Crystal & Symmetry & Functional & Result & experimental value \\
\hline
Mn3Fe2SbP6O24 & P1, triclinic & r2SCAN+U shifted to the HSE06 gap & refractive index n (λ → ∞) 1.79; electronic dielectric constant 3.20; index of refraction at 589 nm 1.88; static electronic birefringence 0.131; birefringence at 589 nm 0.226; absorption threshold for vertical transitions at α = 1 μm⁻¹ 2.30 eV & - \\
Rb2PbBr3Cl & Immm & r2SCAN shifted to the HSE06 gap+SOC & refractive index n (λ → ∞) 1.89; electronic dielectric constant 3.58; index of refraction at 589 nm 2.16; static electronic birefringence 0.122; birefringence at 589 nm 0.469; absorption threshold for vertical transitions at α = 1 μm⁻¹ 2.04 eV & - \\
RhKRbF6 & P3m1, trigonal & r2SCAN shifted to the HSE06 gap & refractive index n (λ → ∞) 1.62; electronic dielectric constant 2.63; index of refraction at 589 nm 1.68; static electronic birefringence 0.039; birefringence at 589 nm 0.079; absorption threshold for vertical transitions at α = 1 μm⁻¹ 2.38 eV & - \\
Bi2(SO4)3 & C2/c & r2SCAN shifted to the HSE06 gap+SOC & refractive index n (λ → ∞) 1.82; electronic dielectric constant 3.33; index of refraction at 589 nm 1.86; static electronic birefringence 0.054; birefringence at 589 nm 0.058; νd 31 & - \\
Ti4La4BaO15 & P3c1, trigonal & r2SCAN shifted to the HSE06 gap & refractive index n (λ → ∞) 2.21; electronic dielectric constant 4.87; index of refraction at 589 nm 2.27; static electronic birefringence 0.117; birefringence at 589 nm 0.127; νd 27 & - \\
K2RbAs & Fm-3m, cubic & r2SCAN+rVV10 shifted to the HSE06 gap & refractive index n (λ → ∞) 2.46; electronic dielectric constant 6.04; index of refraction at 589 nm 2.88; absorption threshold for vertical transitions at α = 1 μm⁻¹ 1.51 eV; theoretical absorption threshold measured from the band-gap energy 0.03 eV; absorption threshold for vertical transitions at α = 10 μm⁻¹ 2.51 eV & - \\
MnSb2H4F16 & P-1, triclinic & r2SCAN+U+rVV10 shifted to the HSE06 gap & refractive index n (λ → ∞) 1.44; electronic dielectric constant 2.08; index of refraction at 589 nm 1.45; static electronic birefringence 0.031; birefringence at 589 nm 0.032; νd 74 & - \\
Pb3Po2I2 & C2/m, monoclinic & r2SCAN+rVV10 shifted to the HSE06 gap & refractive index n (λ → ∞) 3.64; electronic dielectric constant 13.3; index of refraction at 589 nm 5.28; static electronic birefringence 0.765; birefringence at 589 nm 2.237; absorption threshold for vertical transitions at α = 1 μm⁻¹ 1.31 eV & - \\
TaSbO4 & Pna21 & r2SCAN shifted to the HSE06 gap & refractive index n (λ → ∞) 2.24; electronic dielectric constant 5.01; index of refraction at 589 nm 2.32; static electronic birefringence 0.084; birefringence at 589 nm 0.098; νd 22 & refractive index 2.374 (stibiotantalite, at 589 nm, least principal value), size of the birefringence 0.08 (stibiotantalite, single crystal, at 589 nm) \\
NbNaKCl6 & P-31c, trigonal & r2SCAN+rVV10 shifted to the HSE06 gap & refractive index n (λ → ∞) 1.77; electronic dielectric constant 3.12; index of refraction at 589 nm 1.70; static electronic birefringence 0.032; birefringence at 589 nm 0.097; absorption threshold for vertical transitions at α = 1 μm⁻¹ 1.73 eV & - \\
HfNa6F12 & P-1, triclinic & r2SCAN shifted to the HSE06 gap & refractive index n (λ → ∞) 1.59; electronic dielectric constant 2.54; index of refraction at 589 nm 2.45; static electronic birefringence 0.534; birefringence at 589 nm 2.309; absorption threshold for vertical transitions at α = 1 μm⁻¹ 2.11 eV & - \\
Ag2CuN4O12 & P-1, triclinic & r2SCAN shifted to the HSE06 gap & refractive index n (λ → ∞) 1.76; electronic dielectric constant 3.11; index of refraction at 589 nm 1.81; static electronic birefringence 0.074; birefringence at 589 nm 0.074; νd 20 & - \\
C13H13NOS & P2_1, monoclinic & r2SCAN+rVV10 shifted to the HSE06 gap & refractive index n (λ → ∞) 1.82; electronic dielectric constant 3.32; index of refraction at 589 nm 1.89; static electronic birefringence 0.232; birefringence at 589 nm 0.278; νd 14 & - \\
C14H18BrNO4S & P2_1, monoclinic & r2SCAN+rVV10 shifted to the HSE06 gap & refractive index n (λ → ∞) 1.69; electronic dielectric constant 2.84; index of refraction at 589 nm 1.71; static electronic birefringence 0.134; birefringence at 589 nm 0.148; νd 34 & - \\
PuCeCl6 & P-6, hexagonal & r2SCAN+U shifted to the HSE06 gap & refractive index n (λ → ∞) 1.84; electronic dielectric constant 3.39; index of refraction at 589 nm 1.87; static electronic birefringence 0.050; birefringence at 589 nm 0.058; νd 39 & - \\
PdSiSeS2 & C2/m, monoclinic & r2SCAN+rVV10 shifted to the HSE06 gap & refractive index n (λ → ∞) 2.67; electronic dielectric constant 7.14; index of refraction at 589 nm 2.96; static electronic birefringence 0.490; birefringence at 589 nm 0.709; absorption threshold for vertical transitions at α = 1 μm⁻¹ 2.51 eV & - \\
PN4H8At & P4/nbm, tetragonal & r2SCAN shifted to the HSE06 gap+SOC & refractive index n (λ → ∞) 1.73; electronic dielectric constant 3.01; index of refraction at 589 nm 1.78; static electronic birefringence 0.074; birefringence at 589 nm 0.076; νd 25 & - \\
Mn2Ti3NbP6O24 & R3, rhombohedral & r2SCAN+U shifted to the HSE06 gap & refractive index n (λ → ∞) 1.89; electronic dielectric constant 3.58; index of refraction at 589 nm 1.71; static electronic birefringence 0.306; birefringence at 589 nm 0.206; absorption threshold for vertical transitions at α = 1 μm⁻¹ 1.35 eV & - \\
CeOS & P4/nmm, tetragonal & r2SCAN shifted to the HSE06 gap & refractive index n (λ → ∞) 3.70; electronic dielectric constant 13.7; index of refraction at 589 nm 3.70; static electronic birefringence 0.311; birefringence at 589 nm 0.065; absorption threshold for vertical transitions at α = 1 μm⁻¹ 1.05 eV & - \\
VBaRbS4 & P2_1/m, monoclinic & r2SCAN+rVV10 shifted to the HSE06 gap & refractive index n (λ → ∞) 2.30; electronic dielectric constant 5.27; index of refraction at 589 nm 2.52; static electronic birefringence 0.115; birefringence at 589 nm 0.178; absorption threshold for vertical transitions at α = 1 μm⁻¹ 2.66 eV & - \\
Bi2(SeO4)(TeO3)2 & C2/c & r2SCAN shifted to the HSE06 gap+SOC & refractive index n (λ → ∞) 2.08; electronic dielectric constant 4.31; index of refraction at 589 nm 2.14; static electronic birefringence 0.114; birefringence at 589 nm 0.128; νd 24 & - \\
ScLiK2P2 & Ibam, orthorhombic & r2SCAN+rVV10 shifted to the HSE06 gap & refractive index n (λ → ∞) 2.39; electronic dielectric constant 5.69; index of refraction at 589 nm 2.69; static electronic birefringence 0.219; birefringence at 589 nm 0.403; absorption threshold for vertical transitions at α = 1 μm⁻¹ 2.49 eV & - \\
MgRuCl6 & P-31m & r2SCAN+rVV10 shifted to the HSE06 gap & refractive index n (λ → ∞) 2.05; electronic dielectric constant 4.22; index of refraction at 589 nm 2.08; static electronic birefringence 0.054; birefringence at 589 nm 0.250; absorption threshold for vertical transitions at α = 1 μm⁻¹ 1.90 eV & - \\
HgTlO & C2/m, monoclinic & r2SCAN+rVV10 shifted to the HSE06 gap & refractive index n (λ → ∞) 2.85; electronic dielectric constant 8.11; index of refraction at 589 nm 3.42; static electronic birefringence 0.172; birefringence at 589 nm 0.231; absorption threshold for vertical transitions at α = 1 μm⁻¹ 1.65 eV & - \\
SiP2O7 & P2_1/c, monoclinic & r2SCAN shifted to the HSE06 gap & refractive index n (λ → ∞) 1.68; electronic dielectric constant 2.82; index of refraction at 589 nm 1.69; static electronic birefringence 0.011; birefringence at 589 nm 0.012; νd 97 & - \\
AmBa2B6O12 & R-3, rhombohedral & r2SCAN shifted to the HSE06 gap & refractive index n (λ → ∞) 1.74; electronic dielectric constant 3.01; index of refraction at 589 nm 1.81; static electronic birefringence 0.072; birefringence at 589 nm 0.056; absorption threshold for vertical transitions at α = 1 μm⁻¹ 2.36 eV & - \\
PbAgNaF6 & P4_2nm, tetragonal & r2SCAN shifted to the HSE06 gap & refractive index n (λ → ∞) 1.66; electronic dielectric constant 2.76; index of refraction at 589 nm 1.83; static electronic birefringence 0.046; birefringence at 589 nm 0.130; absorption threshold for vertical transitions at α = 1 μm⁻¹ 2.30 eV & - \\
LaTeO4Cl & C2/m, monoclinic & r2SCAN shifted to the HSE06 gap & refractive index n (λ → ∞) 1.81; electronic dielectric constant 3.27; index of refraction at 589 nm 1.85; static electronic birefringence 0.114; birefringence at 589 nm 0.130; νd 28 & - \\
thortveitite (Sc2Si2O7) & C2/m, monoclinic & r2SCAN shifted to the HSE06 gap & refractive index n (λ → ∞) 1.76; electronic dielectric constant 3.09; index of refraction at 589 nm 1.78; static electronic birefringence 0.060; birefringence at 589 nm 0.063; νd 56 & refractive index 1.793 (thortveitite, single crystal, at 589 nm, middle principal value) \\
MoNa2F6 & P4_2/mnm, tetragonal & r2SCAN+U shifted to the HSE06 gap & refractive index n (λ → ∞) 1.49; electronic dielectric constant 2.23; index of refraction at 589 nm 1.51; static electronic birefringence 0.018; birefringence at 589 nm 0.020; absorption threshold for vertical transitions at α = 1 μm⁻¹ 5.46 eV & - \\
TaLi2RbSe4 & Ama2, orthorhombic & r2SCAN+rVV10 shifted to the HSE06 gap & refractive index n (λ → ∞) 2.14; electronic dielectric constant 4.59; index of refraction at 589 nm 2.28; static electronic birefringence 0.023; birefringence at 589 nm 0.033; νd 10 & - \\
K3Ta3O12B2 & P-62m, hexagonal & r2SCAN shifted to the HSE06 gap & refractive index n (λ → ∞) 1.91; electronic dielectric constant 3.63; index of refraction at 589 nm 1.95; static electronic birefringence 0.031; birefringence at 589 nm 0.038; νd 30 & - \\